Within GGA-PBEsol, Zn2BeS3 (P3m1) (under biaxial strain of +1% in the (10-10) plane) is found to have a lowest optical phonon at the zone centre (negative if imaginary) of 66.93 cm⁻¹, a mean lattice thermal conductivity at 300 K of 20.80 W/(m K), a lattice thermal conductivity across the c axis at 300 K of 21.73 W/(m K), a lattice thermal conductivity along the c axis at 300 K of 18.94 W/(m K) and a mean lattice thermal conductivity at 300 K with a single isotope of each element of 21.95 W/(m K).

TlHg3 (Pm-3m) was studied in r²SCAN, where its density equals 12.25 g/cm³, its energy above competing phases equals -8 meV/atom, its cohesive energy equals 0.90 eV/atom and its states at Fermi level equals 0.29 per eV per atom.

Within r2SCAN+U, KMo2F7 (C2) is found to have a largest atomic moment of 1.59 μB, a magnetisation of 0.00 T and a lead of parallel spins over the best other order of -27 meV per magnetic atom.

An atomically thin sheet of MoSSe (Cm) (layer count 2) was studied in MACE-MPA-0+D3(BJ) (machine-learned potential), where its cleavage energy equals 0.56 J/m².